Calculated properties

[r2SCAN] manganese chromium nitride MnCrN2 in P63/mmc: Mn-3d N(EF) per eV per Mn atom = 0.24, Cr-3d N(EF) per eV per Cr atom = 0.44, N-2p N(EF) per eV per N atom = 0.11
[r2SCAN] intermetallic Sc6CoGa5 in Cmmm: Sc-3d N(EF) per eV per Sc atom = 0.68, Co-3d N(EF) per eV per Co atom = 0.19, Ga-4s N(EF) per eV per Ga atom = 0.020, Ga-4p N(EF) per eV per Ga atom = 0.15
[r2SCAN] intermetallic La6PdGa3 in Pnnm: La-5d N(EF) per eV per La atom = 0.81, La-4f N(EF) per eV per La atom = 0.12, Pd-4d N(EF) per eV per Pd atom = 0.10, Ga-4s N(EF) per eV per Ga atom = 0.017, Ga-4p N(EF) per eV per Ga atom = 0.64
[r2SCAN] intermetallic Mg8IrBi2 in C2/m: Ir-5d N(EF) per eV per Ir atom = 0.21, Bi-6s N(EF) per eV per Bi atom = 0.019, Bi-6p N(EF) per eV per Bi atom = 0.32
[r2SCAN] yttrium nickel silicide Y3Ni4Si4 in Immm: Y-4d N(EF) per eV per Y atom = 0.56, Ni-3d N(EF) per eV per Ni atom = 0.58, Si-3p N(EF) per eV per Si atom = 0.39
[r2SCAN] intermetallic Co2Ni2Ir5 in C2/m: Co-3d N(EF) per eV per Co atom = 1.06, Ni-3d N(EF) per eV per Ni atom = 0.88, Ir-5d N(EF) per eV per Ir atom = 0.94
[r2SCAN] samarium aluminum germanide Sm2AlGe3 in Pnma: Sm-5d N(EF) per eV per Sm atom = 0.64, Al-3p N(EF) per eV per Al atom = 0.16, Ge-4s N(EF) per eV per Ge atom = 0.027, Ge-4p N(EF) per eV per Ge atom = 0.24
[r2SCAN] intermetallic Sr3Pd2Zn4 in C2/m: Sr-4d N(EF) per eV per Sr atom = 0.56, Pd-4d N(EF) per eV per Pd atom = 0.13, Zn-3d N(EF) per eV per Zn atom = 0.006
[r2SCAN] molybdenum nitride Mo2N in P63/mmc: Mo-4d N(EF) per eV per Mo atom = 1.11, N-2p N(EF) per eV per N atom = 0.10
[r2SCAN] Gd2Zn17 in R-3m: Gd-5d N(EF) per eV per Gd atom = 0.66, Gd-4f N(EF) per eV per Gd atom = 0.035, Zn-3d N(EF) per eV per Zn atom = 0.005
[r2SCAN] manganese cobalt germanide MnCoGe4 in I4/m: Mn-3d N(EF) per eV per Mn atom = 0.28, Co-3d N(EF) per eV per Co atom = 0.33, Ge-4s N(EF) per eV per Ge atom = 0.043, Ge-4p N(EF) per eV per Ge atom = 0.13
[r2SCAN] intermetallic ScSn2 in I41/amd: Sc-3d N(EF) per eV per Sc atom = 0.70, Sn-5s N(EF) per eV per Sn atom = 0.053, Sn-5p N(EF) per eV per Sn atom = 0.28
[r²SCAN+U+rVV10] NiI2F2 in Cmmm: Ni-3d N(EF) per eV per Ni atom = 0.50, I-5p N(EF) per eV per I atom = 0.82, F-2p N(EF) per eV per F atom = 0.34
[r2SCAN] MoAs2S in C2/m: Mo-4d N(EF) per eV per Mo atom = 0.32, As-4s N(EF) per eV per As atom = 0.010, As-4p N(EF) per eV per As atom = 0.15, S-3p N(EF) per eV per S atom = 0.050
[r2SCAN] Sc3Fe2Ge7 in Cmmm: Sc-3d N(EF) per eV per Sc atom = 0.61, Fe-3d N(EF) per eV per Fe atom = 0.96, Ge-4s N(EF) per eV per Ge atom = 0.049, Ge-4p N(EF) per eV per Ge atom = 0.23
[r2SCAN] Sc2GeP in R-3m: Sc-3d N(EF) per eV per Sc atom = 0.38, Ge-4s N(EF) per eV per Ge atom = 0.005, Ge-4p N(EF) per eV per Ge atom = 0.53, P-3p N(EF) per eV per P atom = 0.047